trigonal MgPb2Zn3Te6 (P3m1) by r2SCAN meta-GGA -> unit cell volume 416.2 Å³, number of formula units Z 1
monoclinic PbAg2GeS3Se (P21) by HSE06 hybrid DFT -> cell volume V 387.6 Å³, number of atoms in the cell 16
SrCaF4 (Cmmm) by r2SCAN meta-GGA -> unit cell volume 211.2 Å³, number of atoms in the cell 12, volume per atom 17.60 Å³
orthorhombic YPd2Zn (Pmma) by DFT (PBEsol) -> unit cell volume (Z = 2) 146.3 Å³, volume per atom 18.29 Å³
TaRh (Pmma) by DFT (PBEsol) -> unit cell volume (Z = 2) 62.17 Å³
orthorhombic ScInO3 (Pnma) by r2SCAN meta-GGA -> unit cell volume 239.0 Å³, number of formula units Z 4
cubic Eu3AsBr3 (I4132) by PBE+U -> volume of the conventional unit cell 2007 Å³, number of formula units Z 8
tetragonal Hf2ZnGa (P4/mmm) by r2SCAN meta-GGA -> cell volume V 71.35 Å³, number of formula units Z 1, volume per atom 17.84 Å³